CaAg4P2 (R-3m, No. 166) by PET-MAD-S 1.6 (machine-learned potential) (remark: without LO-TO splitting) => top optical phonon 245 cm-1
Sr2PtCu3Ga4 (P-4m2) by DFT (r2SCAN) => energy of formation -0.46 eV/atom